DFT results

SrAuGe3 (I4mm) / PBEsol / volume of the unit cell 212.3 Å³ / number of formula units Z 2
TlCaSbCl6 (P312) / PET-OMat-S (machine-learned potential) / volume of the unit cell (9 atoms) 307.0 Å³ / volume per atom 34.11 Å³